Simulation summary

## monoclinic NiHf2S4 (Cm, #8), temperature: 300 K
r²SCAN results
cubic forces at classical thermal displacements percent of harmonic: 17
four phonon percent of heat carrying phonons scattering: 4
tunnelling percent of conductivity: 1

## orthorhombic ordered Ba0.5Sr0.5Al2O4 (Imm2, #44), temperature: 600 K
r²SCAN results
cubic forces at classical thermal displacements percent of harmonic: 21
four phonon percent of heat carrying phonons scattering: 15
tunnelling percent of conductivity: 28

## CrN (P63/mmc), at 600 K
r²SCAN results
cubic forces at classical thermal displacements percent of harmonic: 17
four phonon percent of heat carrying phonons scattering: 10
tunnelling percent of conductivity: 1

## monoclinic CsZn4(BO3)3 (P2/c, #13), temperature: 300 K
r²SCAN results
cubic forces at classical thermal displacements percent of harmonic: 16
four phonon percent of heat carrying phonons scattering: 21
tunnelling percent of conductivity: 18

## trigonal BiMgIO6 (P312, #149), temperature: 300 K
r²SCAN results
cubic forces at classical thermal displacements percent of harmonic: 14
four phonon percent of heat carrying phonons scattering: 7
tunnelling percent of conductivity: 5

## monoclinic Ba5CrN5 (C2/m, #12), temperature: 600 K
r²SCAN+rVV10 results
cubic forces at classical thermal displacements percent of harmonic: 21
four phonon percent of heat carrying phonons scattering: 9
tunnelling percent of conductivity: 16

## triclinic Co(VO)2(PO4)2·4H2O (P-1, #2), temperature: 300 K
r²SCAN+U results
cubic forces at classical thermal displacements percent of harmonic: 16

## orthorhombic Rb2BiMoO4(PO4) (Ibca, #73), temperature: 300 K
r²SCAN results
cubic forces at classical thermal displacements percent of harmonic: 14

## monoclinic AgInW2O8 (P2/c, #13), temperature: 300 K
r²SCAN results
cubic forces at classical thermal displacements percent of harmonic: 14
four phonon percent of heat carrying phonons scattering: 10
tunnelling percent of conductivity: 16

## hexagonal Sc2O2S (P6_3/mmc, #194), temperature: 600 K
r²SCAN results
cubic forces at classical thermal displacements percent of harmonic: 20
four phonon percent of heat carrying phonons scattering: 9
tunnelling percent of conductivity: 6

## triclinic Ce2AuP2O (P-1, #2), temperature: 600 K
r²SCAN results
cubic forces at classical thermal displacements percent of harmonic: 28
four phonon percent of heat carrying phonons scattering: 11
tunnelling percent of conductivity: 11

## tetragonal Tl2CdSnTe4 (I-42m, #121), temperature: 300 K
r²SCAN+rVV10 results
cubic forces at classical thermal displacements percent of harmonic: 22
four phonon percent of heat carrying phonons scattering: 27
tunnelling percent of conductivity: 18

## trigonal K2Mg2Si2O7 (P-31m, #162), temperature: 300 K
r²SCAN results
cubic forces at classical thermal displacements percent of harmonic: 14
four phonon percent of heat carrying phonons scattering: 7
tunnelling percent of conductivity: 6

## cubic ZnCoAl4O8 (F-43m, #216), temperature: 600 K
r²SCAN+U results
cubic forces at classical thermal displacements percent of harmonic: 18
four phonon percent of heat carrying phonons scattering: 6
tunnelling percent of conductivity: 9

## rhombohedral In2GaVO6 (R3, #146), temperature: 600 K
r²SCAN+U results
cubic forces at classical thermal displacements percent of harmonic: 22
four phonon percent of heat carrying phonons scattering: 8
tunnelling percent of conductivity: 20

## hexagonal CaAs2O6 (P6_3/mcm, #193), temperature: 600 K
r²SCAN results
cubic forces at classical thermal displacements percent of harmonic: 16
four phonon percent of heat carrying phonons scattering: 7
tunnelling percent of conductivity: 7

## cubic Ba2AgTaO6 (Fm-3m, #225), temperature: 300 K
r²SCAN results
cubic forces at classical thermal displacements percent of harmonic: 19
four phonon percent of heat carrying phonons scattering: 16
tunnelling percent of conductivity: 7

## monoclinic AgInTeS (Cc, #9), temperature: 300 K
r²SCAN+rVV10 results
cubic forces at classical thermal displacements percent of harmonic: 23
four phonon percent of heat carrying phonons scattering: 27
tunnelling percent of conductivity: 9

## tetragonal GaCrSnO6 (P4_2nm, #102), temperature: 600 K
r²SCAN+U results
cubic forces at classical thermal displacements percent of harmonic: 22
four phonon percent of heat carrying phonons scattering: 12
tunnelling percent of conductivity: 27

## tetragonal MnRuO4 (I4_1md, #109), temperature: 300 K
r²SCAN+U results
cubic forces at classical thermal displacements percent of harmonic: 14
four phonon percent of heat carrying phonons scattering: 3
tunnelling percent of conductivity: 2

## half-Heusler ZrPtSn, temperature: 600 K
r²SCAN results
cubic forces at classical thermal displacements percent of harmonic: 19
four phonon percent of heat carrying phonons scattering: 10
tunnelling percent of conductivity: 1

## orthorhombic Mg6Ge2Si (Immm, #71), temperature: 600 K
r²SCAN results
cubic forces at classical thermal displacements percent of harmonic: 27
four phonon percent of heat carrying phonons scattering: 11
tunnelling percent of conductivity: 11

## hexagonal perovskite RbMgH3 (P6_3/mmc, #194), temperature: 300 K
r²SCAN results
cubic forces at classical thermal displacements percent of harmonic: 20
four phonon percent of heat carrying phonons scattering: 7
tunnelling percent of conductivity: 4

## trigonal BaMg2P2 (P-3m1, #164), temperature: 600 K
r²SCAN+rVV10 results
cubic forces at classical thermal displacements percent of harmonic: 25
four phonon percent of heat carrying phonons scattering: 8
tunnelling percent of conductivity: 4

## BiSeI (Pnma), at 300 K
r²SCAN+rVV10 results
cubic forces at classical thermal displacements percent of harmonic: 18
four phonon percent of heat carrying phonons scattering: 14
tunnelling percent of conductivity: 6

## tetragonal CrOF3 (P4_1, #76), temperature: 300 K
r²SCAN+U results
cubic forces at classical thermal displacements percent of harmonic: 17
four phonon percent of heat carrying phonons scattering: 19
tunnelling percent of conductivity: 25

## tetragonal ordered Mg0.5Cd0.5GeP2 (I-4, #82), temperature: 600 K
r²SCAN results
cubic forces at classical thermal displacements percent of harmonic: 24
four phonon percent of heat carrying phonons scattering: 16
tunnelling percent of conductivity: 2

## orthorhombic Y3AlO6 (Cmc2_1, #36), temperature: 300 K
r²SCAN results
cubic forces at classical thermal displacements percent of harmonic: 15
four phonon percent of heat carrying phonons scattering: 5
tunnelling percent of conductivity: 8

## BeB2C2 (Pmmn), at 300 K
r²SCAN results
cubic forces at classical thermal displacements percent of harmonic: 10
four phonon percent of heat carrying phonons scattering: 4
tunnelling percent of conductivity: 0.00

## monoclinic LaDy3S6 (P2_1/m, #11), temperature: 300 K
r²SCAN results
cubic forces at classical thermal displacements percent of harmonic: 17
four phonon percent of heat carrying phonons scattering: 4
tunnelling percent of conductivity: 6

## monoclinic SrBiCuSe3 (P2_1/m, #11), temperature: 300 K
r²SCAN+rVV10 results
cubic forces at classical thermal displacements percent of harmonic: 24
four phonon percent of heat carrying phonons scattering: 9
tunnelling percent of conductivity: 22

## hexagonal VS (P6_3/mmc, #194), temperature: 300 K
r²SCAN results
cubic forces at classical thermal displacements percent of harmonic: 16
four phonon percent of heat carrying phonons scattering: 7
tunnelling percent of conductivity: 1